Computed values

crystal, space group, functional, result
K3AuS2, "Ibam, No. 72", r2SCAN+rVV10, conventional cell volume 733.9 Å³; number of atoms in the cell 24
Li2ZnF4, "I-42m, No. 121", rev-vdW-DF2, unit cell volume 180.2 Å³; number of atoms in the cell 14; volume per atom 12.87 Å³
ScGa3Al2, "P-4m2, No. 115", r2SCAN, cell volume V (Z = 1) 107.8 Å³
Cs5SnAs2P, P21/c, r2SCAN+rVV10, volume of the conventional unit cell (36 atoms) 1386 Å³; volume per atom 38.51 Å³